Simulation summary

Task: estimate the r2SCAN result for Tl5Gd3 [Cmcm].
Answer: 5d orbital population per Gd atom (occupied states) 2.1, Gd 5d-band center vs. E_F (occupied states) -2.00 eV, 4f orbital population per Gd atom (occupied states) 7.0, Gd 4f-band center vs. E_F (occupied states) -5.90 eV, 6s orbital population per Tl atom (occupied states) 1.3 and Tl 6s-band center vs. E_F (occupied states) -6.60 eV

Q: What does r2SCAN+U give for KFe(SeO3)2 [P-3m1]?
A: The net spin moment is 0.0 μB per atom.

Q: What does r2SCAN give for BiAu5Mg4 [P4/mmm]?
A: The 400–700 nm absorption cross section per volume of a sphere in water in the small-particle limit is 12 μm²/μm³ and the 700–1350 nm absorption cross section per volume of a sphere in water in the small-particle limit is 2.1 μm²/μm³.

Q: What does r2SCAN+U give for UHg3Te2Br6 [C2/m]?
A: The U spin moment magnitude (with SOC) is 1.81 Bohr magnetons and the net spin moment with SOC is 1.89 μB per formula unit.

Task: estimate the r2SCAN+rVV10 result for CdSb2 [P21/c].
Answer: crystallographic density D_x 5.60 g cm⁻³, decomposition energy (negative if stable) 31 meV atom⁻¹ and E_coh per atom 2.33 eV/atom

Q: What does r2SCAN+U give for NiNd2O4 [I4/mmm]?
A: The modulus of rigidity (G) is 82.9 GPa, the modulus of elasticity in tension is 214 GPa, the Poisson ratio (ν) is 0.29, the crystallographic density D_x is 7.56 g cm⁻³, the B is 169 GPa and the elastic anisotropy (universal index) is 0.50.

Task: estimate the PBEsol result for a CsCl-type RuSi(1 0 0) slab [Pm-3m].
Answer: specific surface energy 2.2 J m-2

Task: estimate the r2SCAN+U result for NaSmCoWO6 [P21].
Answer: √⟨u_a²⟩ of O at 298 K 0.082 Å, root mean square displacement (RMSD) of O along the crystallographic b axis at 298 K 0.084 Å and √⟨u_c²⟩ of O at 298 K 0.083 Å

Task: estimate the r2SCAN result for NpMgCa2N4 [I4/mmm].
Answer: constant-volume specific heat capacity at 298 K 0.403 J/g·K

Q: What does r2SCAN give for Lu2Eu3Sb3O14 [R-3m]?
A: The on-site magnetic moment m_Eu is 6.42 Bohr magnetons.

Q: What does r2SCAN give for Cu3(PO4)2·H2O [C2/c]?
A: The DOS effective mass m_d* of the conduction band is 9.5 m_0, the 300 K effective density of conduction-band states N_C is 7.4e+20 cm⁻³, the gap to the next-higher conduction band in the same spin channel is 0.06 eV, the m_h* is 9.0 m_0, the hole DOS mass m_dh is 9.5 m_0 and the effective density of states for holes at T = 300 K is 7.4e+20 cm⁻³.

Q: What does HSE06 give for As4GeS8 [F-43m] (at 1.5 GPa)?
A: The cell parameter a is 10.43 Å, the crystallographic density D_x is 3.677 g cm⁻³, the mean distance to the closest neighbouring atom is 2.326 Å, the smallest first-neighbour distance of arsenic is 2.401 Å, the d_max from As to its first coordination shell is 2.752 Å and the change in cell volume is -3.132 %.

Task: estimate the HSE06 + SOC result for TaN [P-62m].
Answer: a-axis electrical conductivity per relaxation time σ/τ of the undoped material at 300 K 220 ×10¹⁸ per Ω m s, a-axis electrical conductivity per relaxation time σ/τ of the undoped material at 600 K 220 ×10¹⁸ per Ω m s, a-axis electrical conductivity per relaxation time σ/τ of the undoped material at 900 K 220 ×10¹⁸ per Ω m s, σ_c/τ (undoped, 300 K) 200 ×10¹⁸ per Ω m s, σ_c/τ (undoped, 600 K) 210 ×10¹⁸ per Ω m s and σ_c/τ (undoped, 900 K) 210 ×10¹⁸ per Ω m s

Q: What does r2SCAN+rVV10 give for Sm2Se5O13 [P21/c]?
A: The ΔE_f is -1.7 eV/atom.

Q: What does r2SCAN give for Ga2Pd2TiMg [P-3m1]?
A: The ε′(633 nm) is -2.3 and the imaginary part of the dielectric function at 633 nm is 21.

Task: estimate the HSE06 result for the (100) surface of Ba2TiSe4 [I4/mmm] (9.8 Å film) (remark: doubtful: it includes the strain energy of another functional's geometry).
Answer: specific surface energy 0.3 J m-2